La2MnZrS6 in P21/c by r2SCAN and HSE06 → wavenumber ν̃ of the most intense IR line 126 cm^-1, absolute infrared intensity of the most intense band 954 km/mol, ΣI_IR 7338 km/mol, frequency of the highest polar LO mode 363 cm^-1
perovskite SrBiO3 by r²SCAN → wavenumber ν̃ of the most intense IR line 249 cm^-1, absolute infrared intensity of the most intense band 630 km/mol, ΣI_IR 5089 km/mol, frequency of the highest polar LO mode 540 cm^-1
SrCo(PO4)2 in C2/m by r2SCAN+U and HSE06 → wavenumber ν̃ of the most intense IR line 915 cm^-1, absolute infrared intensity of the most intense band 4916 km/mol, ΣI_IR 14264 km/mol, frequency of the highest polar LO mode 1163 cm^-1
Ag2Cu2TeO6 in #12 by r2SCAN and HSE06 → wavenumber ν̃ of the most intense IR line 419 cm^-1, absolute infrared intensity of the most intense band 1526 km/mol, ΣI_IR 5094 km/mol, frequency of the highest polar LO mode 660 cm^-1
Fe2V2O7 in C2/m by r2SCAN+U and HSE06 → wavenumber ν̃ of the most intense IR line 729 cm^-1, absolute infrared intensity of the most intense band 3964 km/mol, ΣI_IR 16899 km/mol, frequency of the highest polar LO mode 1002 cm^-1
sodium gold arsenide Na2AuAs in #63 by r²SCAN → wavenumber ν̃ of the most intense IR line 168 cm^-1, absolute infrared intensity of the most intense band 190 km/mol, ΣI_IR 720 km/mol, frequency of the highest polar LO mode 247 cm^-1
Dy2ZnS4 in Pnma by r²SCAN → wavenumber ν̃ of the most intense IR line 201 cm^-1, absolute infrared intensity of the most intense band 656 km/mol, ΣI_IR 3115 km/mol, frequency of the highest polar LO mode 366 cm^-1
Ca3As2 in P-3m1 by r2SCAN+rVV10 and r2SCAN → wavenumber ν̃ of the most intense IR line 222 cm^-1, absolute infrared intensity of the most intense band 657 km/mol, ΣI_IR 1603 km/mol, frequency of the highest polar LO mode 267 cm^-1
CaHf2TeO8 in #65 by r²SCAN → wavenumber ν̃ of the most intense IR line 639 cm^-1, absolute infrared intensity of the most intense band 1973 km/mol, ΣI_IR 11622 km/mol, frequency of the highest polar LO mode 813 cm^-1
BOS in #1 by r2SCAN+rVV10 and r2SCAN → wavenumber ν̃ of the most intense IR line 1258 cm^-1, absolute infrared intensity of the most intense band 1314 km/mol, ΣI_IR 2135 km/mol, frequency of the highest polar LO mode 1358 cm^-1
potassium zinc beryllium fluoride KZnBe3F9 in #188 by r²SCAN → wavenumber ν̃ of the most intense IR line 756 cm^-1, absolute infrared intensity of the most intense band 1994 km/mol, ΣI_IR 5137 km/mol, frequency of the highest polar LO mode 986 cm^-1
lithium oxide LiO2 in #61 by r2SCAN and HSE06 → wavenumber ν̃ of the most intense IR line 396 cm^-1, absolute infrared intensity of the most intense band 223 km/mol, ΣI_IR 638 km/mol, frequency of the highest polar LO mode 568 cm^-1
strontium lanthanum fluoride SrLa2F8 in #8 by r²SCAN → wavenumber ν̃ of the most intense IR line 249 cm^-1, absolute infrared intensity of the most intense band 688 km/mol, ΣI_IR 3187 km/mol, frequency of the highest polar LO mode 457 cm^-1
copper tantalum oxide Cu2Ta4O11 in #15 by r²SCAN → wavenumber ν̃ of the most intense IR line 300 cm^-1, absolute infrared intensity of the most intense band 4201 km/mol, ΣI_IR 26989 km/mol, frequency of the highest polar LO mode 896 cm^-1
LiAuS in Fddd by r²SCAN → wavenumber ν̃ of the most intense IR line 273 cm^-1, absolute infrared intensity of the most intense band 223 km/mol, ΣI_IR 877 km/mol, frequency of the highest polar LO mode 375 cm^-1
TbB3O6 in C2/c by r²SCAN → wavenumber ν̃ of the most intense IR line 1430 cm^-1, absolute infrared intensity of the most intense band 2324 km/mol, ΣI_IR 9835 km/mol, frequency of the highest polar LO mode 1583 cm^-1
lanthanum vanadium oxide LaV3O9 in #11 by r²SCAN → wavenumber ν̃ of the most intense IR line 616 cm^-1, absolute infrared intensity of the most intense band 2284 km/mol, ΣI_IR 12988 km/mol, frequency of the highest polar LO mode 1033 cm^-1
LaZnAl11O19 in P63mc by r²SCAN → wavenumber ν̃ of the most intense IR line 432 cm^-1, absolute infrared intensity of the most intense band 3498 km/mol, ΣI_IR 25053 km/mol, frequency of the highest polar LO mode 881 cm^-1
gadolinium vanadium oxide GdVO4 in #141 by PBEsol+U → wavenumber ν̃ of the most intense IR line 776 cm^-1, absolute infrared intensity of the most intense band 2970 km/mol, ΣI_IR 6001 km/mol, frequency of the highest polar LO mode 942 cm^-1
CaLaCuSeS2 in #63 by r²SCAN → wavenumber ν̃ of the most intense IR line 203 cm^-1, absolute infrared intensity of the most intense band 764 km/mol, ΣI_IR 2185 km/mol, frequency of the highest polar LO mode 307 cm^-1
ScSb3S6 in #11 by r2SCAN+rVV10 and r2SCAN → wavenumber ν̃ of the most intense IR line 180 cm^-1, absolute infrared intensity of the most intense band 1641 km/mol, ΣI_IR 6548 km/mol, frequency of the highest polar LO mode 369 cm^-1
RbZn4(BO3)3 in #13 by r²SCAN → wavenumber ν̃ of the most intense IR line 1193 cm^-1, absolute infrared intensity of the most intense band 2691 km/mol, ΣI_IR 10867 km/mol, frequency of the highest polar LO mode 1450 cm^-1
ErMoO4Br in #2 by r²SCAN → wavenumber ν̃ of the most intense IR line 728 cm^-1, absolute infrared intensity of the most intense band 1423 km/mol, ΣI_IR 5602 km/mol, frequency of the highest polar LO mode 982 cm^-1
bismuth indium fluoride BiInF6 in #148 by r²SCAN → wavenumber ν̃ of the most intense IR line 401 cm^-1, absolute infrared intensity of the most intense band 1170 km/mol, ΣI_IR 2784 km/mol, frequency of the highest polar LO mode 541 cm^-1